## orthorhombic Y3GeTe2 (space group Immm, No. 71)
r²SCAN+rVV10 results
lightness (L*): 65
CIELAB a*: -1
yellowness (b*): 3
CIELAB chroma C*: 3

## hexagonal Mo2Co3Ga (space group P6_3/mmc, No. 194)
DFT (r2SCAN) results
lightness (L*): 82
CIELAB a*: -2
yellowness (b*): 3
CIELAB chroma C*: 3

## tetragonal Pd5In2Sn (space group I4/mmm, No. 139)
DFT (r2SCAN) results
lightness (L*): 75
CIELAB a*: 6
yellowness (b*): 7
CIELAB chroma C*: 9

## rhombohedral CaAg2Zn9 (space group R-3m, No. 166)
DFT (r2SCAN) results
lightness (L*): 84
CIELAB a*: 1
yellowness (b*): -3
CIELAB chroma C*: 4